Calculated properties

We ran LDA on K2Hf2CBi2 (I4/mmm, No. 139) and found that its magnetization M is 0.0 μ_B/atom.